CrMn4O8 [C2/m], point defect Co_{Mn} (site 2 of 3), 1 in every 8 substituted by HSE12s (remark: not the ground state) => net spin magnetisation per cell 34 μ_B, largest local magnetic moment (spin contribution) 4.399 μ_B
MnScF5 [C2/c], point defect Sb_{Mn}, 1 in every 4 substituted by PBEsol => net spin magnetisation per cell 16 μ_B, largest local magnetic moment (spin contribution) 4.264 μ_B